DFT results

When Y5Hf3N8 (R-3m) is calculated with r2SCAN, the total magnetic moment per atom is 0.00 μ_B/atom.
When Co2NiCdN (P4/mmm) is calculated with WC, the total magnetic moment per atom is 0.44 μ_B/atom.
We ran HSE06 on Co2MnNiB2 (Fmm2) (+2.25% shear, axes [001] and [100]) and found that its total magnetic moment per atom is 1.16 μ_B/atom.
When CuNiFeKrS4 (P2_1/c) is calculated with r2SCAN+rVV10, the total magnetic moment per atom is 0.00 μ_B/atom.
When a (111)-oriented surface of CrRh3 (Pm-3m) (slab thickness = 8.6 Å) is calculated with r2SCAN+rVV10, the total magnetic moment per atom is 0.61 μ_B/atom.
When Zr4TaZn5 (P4/mmm) is calculated with r2SCAN, the total magnetic moment per atom is 0.00 μ_B/atom.
When Co2B2O3Se3 (P-1) is calculated with r2SCAN+rVV10, the total magnetic moment per atom is 0.00 μ_B/atom.
We ran r2SCAN+rVV10 on Sn(TeO3)2 (P2_1/c) and found that its total magnetic moment per atom is 0.00 μ_B/atom.
We ran r2SCAN on NaZnAl2N3 (P6_3/mmc) and found that its total magnetic moment per atom is 0.00 μ_B/atom.
We ran r2SCAN+rVV10 on IrCo3 (Pm-3m) and found that its total magnetic moment per atom is 1.72 μ_B/atom.
When MgRh2CoC (P4/mmm) is calculated with HSE06, the total magnetic moment per atom is 0.42 μ_B/atom.
We ran r2SCAN+rVV10 on Tl2PbPuBr8 (P2/m) and found that its total magnetic moment per atom is 0.00 μ_B/atom.
When Mo2SnS6 (P-3m1) (fixed Hf2SnS6 cell) is calculated with LDA, the total magnetic moment per atom is 0.00 μ_B/atom.
When KC3O4N3 (P21/m) is calculated with r2SCAN, the total magnetic moment per atom is 0.00 μ_B/atom.
We ran r2SCAN on ThCr2Si2-type SrCo2Si2 (I4/mmm) and found that its total magnetic moment per atom is 0.00 μ_B/atom.
When AgMgCr4Se8 (F-43m) is calculated with r2SCAN, the total magnetic moment per atom is 0.80 μ_B/atom.
When a (110)-oriented surface of Sc2RuCo (Fm-3m) (slab thickness = 4.4 Å) is calculated with AM05, the total magnetic moment per atom is 0.21 μ_B/atom.
When Be2SbI (I-42d) is calculated with HSE06+D3, the total magnetic moment per atom is 0.00 μ_B/atom.
We ran r2SCAN+U+rVV10 on Fr3MnO4 (Imm2) and found that its total magnetic moment per atom is 0.00 μ_B/atom.
When TiMo2B4 (Immm) is calculated with r2SCAN, the total magnetic moment per atom is 0.00 μ_B/atom.
We ran r2SCAN on Mn4Co2Po (Cmcm) and found that its total magnetic moment per atom is 0.00 μ_B/atom.
When MgTi3O4N2 (P1) is calculated with r2SCAN, the total magnetic moment per atom is 0.00 μ_B/atom.
We ran r2SCAN+U on Ra3Fe2AmO9 (P-3m1) and found that its total magnetic moment per atom is 0.00 μ_B/atom.
When Mn4Zn2CN (P-3m1) is calculated with r2SCAN, the total magnetic moment per atom is 0.00 μ_B/atom.
When Be4ThN4 (P4/nbm) is calculated with r2SCAN, the total magnetic moment per atom is 0.00 μ_B/atom.
We ran r2SCAN on Cu2TaO3 (P2/c) (remark: the magnetic order is undecided) and found that its total magnetic moment per atom is 0.04 μ_B/atom.
We ran r2SCAN+U+rVV10 on KCdCo2Br8 (P1) and found that its total magnetic moment per atom is 0.50 μ_B/atom.
We ran r2SCAN+U on CrGeSbO6 (P42nm) and found that its total magnetic moment per atom is 0.00 μ_B/atom.
When CuGeSiP3 (Cm) is calculated with LDA, the total magnetic moment per atom is 0.00 μ_B/atom.
When 1T-nickel ditelluride (P-3m1) is calculated with vdW-DF3-opt2, the total magnetic moment per atom is 0.00 μ_B/atom.
When NiSiO3 (R-3) is calculated with r2SCAN+SOC, the total magnetic moment per atom is 0.40 μ_B/atom.
When Ce2FeO2S2 (C2/m) is calculated with r2SCAN, the total magnetic moment per atom is 0.00 μ_B/atom.